Calculated properties

- TaWO5 in C2/c, No. 15, at the lattice parameters of VWO5: HSE06 electronic DOS in a window of about ±0.4 eV centered on the Fermi energy 0.274 states/eV per atom
- In4NSb3 in Pmm2, No. 25: r2SCAN+D3(BJ)-ATM cell volume per atom 28.7 A^3/atom
- carbon dioxide in Pbcn, No. 60: r2SCAN0 computed Eg (direct) 9.476 eV
- Cd3STe2 in P1, No. 1: PBEsol (remark: doubtful: the result may have an error that comes from the set-up or the analysis) mean first-shell distance at the Cd site 2.724 Å
- W3NiP4 in Pm: r2SCAN computed band gap 0.00 eV
- AgCu4F8 in C2/m, No. 12: r2SCAN+U computed width of the forbidden gap in the insulating spin sub-band 2.97 eV
- Ta5Au in Cmmm, No. 65: r2SCAN electronic DOS in a window of about ±0.2 eV centered on the Fermi energy 0.829 states/eV per atom
- LiLaGeO4 in Pbcn, No. 60: r2SCAN Li-site Vzz 0.27 ×10²¹ V/m², asymmetry parameter η of the Li EFG tensor 0.46, absolute value of the nuclear quadrupole coupling constant of lithium 0.259 MHz, highest Li NQR frequency 0.134 MHz, La-site Vzz 7.84 ×10²¹ V/m², asymmetry parameter η of the La EFG tensor 0.14
- W2CoIr3 in R-3m, on the lattice of Nb2CoIr3: LDA total magnetic moment per atom 0.20 Bohr magnetons per atom
- KRbMgZn2Se4 in Cm, No. 8: PBEsol bulk modulus K 30 GPa
- K2ScNp3O12 in C2/m, No. 12: r2SCAN+U shortest Np–O distance 1.92 Å, shortest Sc–O distance 2.09 Å, shortest K–O distance 3.03 Å
- Bi2MnRuO8 in Cmmm, No. 65: r2SCAN+U elastic shear modulus 72.9 GPa, Young's modulus 190 GPa, Poisson's ratio ν 0.30, theoretical density 7.78 g cm⁻³, bulk modulus (K) 156 GPa, universal anisotropy index (5G_V/GR + KV/KR − 6) 1.9
- ZrTaAs in I4/mmm, No. 139: r2SCAN ⟨V_Bader⟩(Zr) 15.6 Å^3, ⟨V_Bader⟩(Ta) 16.6 Å^3, ⟨V_Bader⟩(As) 23.1 Å^3
- Mo2RhPt6 in C2/m, No. 12: r2SCAN L* 87, CIELAB a* (+ red, − green) 0.00, colour coordinate b* 1, chroma (C*ab) 1
- C14H8CuN6O2 in P-1, No. 2: r2SCAN+rVV10 B/G ratio 2.37, P-wave velocity VP 3.62 km/s, S-wave velocity VS 1.88 km/s, average sound speed v_avg 2.10 km/s, Debye temperature 290 K, minimal lattice thermal conductivity (k_min) 0.88 W/(m·K)
- Rh7Bi4S4 in C2/m, No. 12: r2SCAN bulk modulus K 123 GPa
- K2PbSTe in P21/m, No. 11, shear strain of +1.2% between the [100] and [010] directions: HSE06 computed band gap 1.66 eV
- Li5AlF8 in P4332, No. 212: r2SCAN heat of formation -3.38 eV/atom
- Ca2BiF in P21/c: r2SCAN+SOC (remark: The undoped crystal's own electrons and holes change the coefficient by 10 μV/K or more up to 10¹⁸ per cm³ at 900 K, and the second set's often at heavier doping and lower temperature too. Those values hang on the gap, and on giving electrons and holes the same relaxation time. r2SCAN usually makes a gap too narrow) undoped thermopower S at 600 K with relaxation time inversely proportional to the DOS 372 uV/K, undoped thermopower S at 900 K with relaxation time inversely proportional to the DOS 334 uV/K
- HfTi3Si2C6 in P3m1: HSE06 computed band gap 1.44 eV
- LaSbO4 in P21/c, Eu on La's site, in the growth that favours it most: r2SCAN with HSE06 band edges formation energy at the VBM for charge state +1 -0.58 eV, formation energy at the VBM for charge state 0 0.28 eV, formation energy at the VBM for charge state -1 3.80 eV, formation energy at the VBM for charge state -2 8.96 eV
- Be2GeSiN4 in I-4: G0W0 with spin-orbit coupling computed band gap 5.39 eV
- K2GaI5 in I4mm, No. 107: r2SCAN+rVV10 valence-band hole effective mass within the ab plane 0.75 mₑ, hole effective mass along c 3.5 mₑ
- LuTaN2O in Pmc21, No. 26: MS-B86bl (remark: doubtful: it includes the strain energy of another functional's geometry) heat of formation -1.71 eV/atom